According to PBEsol+DMFT at 600 K, colquiriite-type LiSrCrF₆ (double counting: following, kelvin: 600) has a DMFT lasting moment m averaged over the Cr sites of 2.9 μB.